Simulation summary

B-Ta₂O₅ (C2/c), H-on-O substitution (HO), site 8f at 0.11 0.45 0.97
functional: r²SCAN with HSE06 band edges
remark: further charges may be stable
300 K emission peak width (FWHM) for capture of a VBM hole by the 0 charge state: 0.58 eV

geigerite (Mn₅(HAsO₄)₂(AsO₄)₂·10H₂O)
functional: r²SCAN+U
CBM effective mass: 0.52 mₑ

La4Pd12Ge (Im-3m)
functional: DFT (r2SCAN)
5d orbital population per La atom (occupied states): 2.0
centre of gravity of the occupied La 5d states with respect to the Fermi energy: -3.36 eV
4f orbital population per La atom (occupied states): 0.2
centre of gravity of the occupied La 4f states with respect to the Fermi energy: -2.88 eV
4d orbital population per Pd atom (occupied states): 9.3
centre of gravity of the occupied Pd 4d states with respect to the Fermi energy: -3.29 eV

MgVRh₂ (P4/mmm)
functional: DFT (r2SCAN)
V 3d partial density of states at the Fermi level per eV per V atom: 1.08
Rh 4d partial density of states at the Fermi level per eV per Rh atom: 0.48

C₈H₁₆HgN₆S₂ (C2/c)
functional: r²SCAN+rVV10
electric field gradient (EFG) Vzz at sulfur nuclei: 20.7 ×10²¹ V/m²
(Vxx − Vyy)/Vzz at the S site: 0.64
magnitude of CQ(S): 34.7 MHz
position of the highest-frequency peak in the sulfur NQR spectrum: 18.5 MHz

Mg₄Zr₃ (I4/mmm)
functional: DFT (r2SCAN)
magnetic moment per atom: 0.08 Bohr magnetons per atom

Ba2SrYSe4 (P2/m)
functional: r²SCAN+rVV10
real permittivity ε′ at 633 nm: 2.9
ε″(633 nm): 0.34

CsSbPoO₆ (Imma)
functional: DFT (r2SCAN)
E_above_hull: 26 meV atom⁻¹
cohesive energy Ec: 3.79 eV per atom
D_calc: 6.40 g/cm3
E_form (SOC): -1.209 eV per atom